Computed values

We ran r2SCAN+rVV10 on BaBe$_{2}$As$_{2}$ (No. 164) and found that its energy of the cheapest swap of two unlike atoms is 2.42 eV.
When K$_{2}$Zn$_{3}$O$_{4}$ (No. 15) is calculated with HSE06, the energy of the cheapest swap of two unlike atoms is 2.23 eV.
When Cu$_{2}$CdO$_{4}$ (No. 88) (elements: metals) is calculated with r2SCAN, the energy of the cheapest swap of two unlike atoms is 3.11 eV.
When W2AlSi3 (P4mm) is calculated with r2SCAN, the energy of the cheapest swap of two unlike atoms is 0.03 eV.
When La$_{2}$AlTe (No. 63) is calculated with r2SCAN, the energy of the cheapest swap of two unlike atoms is 1.13 eV.
When FeSi-type CrSi (elements: metals) is calculated with PBEsol, the energy of the cheapest swap of two unlike atoms is 1.72 eV.
When Hf$_{5}$Si$_{3}$ (No. 62) is calculated with r2SCAN, the energy of the cheapest swap of two unlike atoms is 3.49 eV.
When Ag$_{2}$In$_{2}$Te$_{3}$S (No. 5) is calculated with r2SCAN+rVV10, the energy of the cheapest swap of two unlike atoms is 0.87 eV.